{"formula": "Co4Al11", "sg": "P-1", "xc": "r²SCAN", "λ at the reflectance dip [nm]": 550, "dip reflectivity R_dip [%]": 50}
{"formula": "L21 Au2CuAl", "xc": "r²SCAN", "λ at the reflectance dip [nm]": 560, "dip reflectivity R_dip [%]": 51}
{"formula": "Ru2SnGe", "sg": "P4/mmm", "xc": "r²SCAN", "λ at the reflectance dip [nm]": 420, "dip reflectivity R_dip [%]": 45}
{"formula": "orthorhombic lanthanum rhodium silicide LaRh2Si", "sg": "Cmcm, orthorhombic", "xc": "r²SCAN", "λ at the reflectance dip [nm]": 410, "dip reflectivity R_dip [%]": 47}
{"formula": "orthorhombic Hf-Rh-Ir compound Hf6Rh5Ir", "sg": "Immm, orthorhombic", "xc": "r²SCAN", "λ at the reflectance dip [nm]": 510, "dip reflectivity R_dip [%]": 30}
{"formula": "trigonal hafnium titanium carbide Hf2TiC3", "sg": "P-3m1, trigonal", "xc": "r²SCAN", "λ at the reflectance dip [nm]": 460, "dip reflectivity R_dip [%]": 39}
{"formula": "orthorhombic Sr-Sn compound Sr3Sn4", "sg": "Cmcm, orthorhombic", "xc": "r²SCAN", "λ at the reflectance dip [nm]": 420, "dip reflectivity R_dip [%]": 49}
{"formula": "orthorhombic Sr-Sc-In compound Sr3Sc2In9", "sg": "Immm, orthorhombic", "xc": "r²SCAN", "λ at the reflectance dip [nm]": 490, "dip reflectivity R_dip [%]": 52}
{"formula": "orthorhombic ScB2C", "sg": "Pbam, orthorhombic", "xc": "r²SCAN", "λ at the reflectance dip [nm]": 450, "dip reflectivity R_dip [%]": 30}
{"formula": "Ba4Pd3Pt", "sg": "Pmm2", "xc": "r²SCAN", "λ at the reflectance dip [nm]": 460, "dip reflectivity R_dip [%]": 39}
{"formula": "CsCl-type RhBe", "xc": "r²SCAN", "λ at the reflectance dip [nm]": 460, "dip reflectivity R_dip [%]": 36}
{"formula": "η-Ti3NiAl2N", "xc": "r²SCAN", "λ at the reflectance dip [nm]": 420, "dip reflectivity R_dip [%]": 42}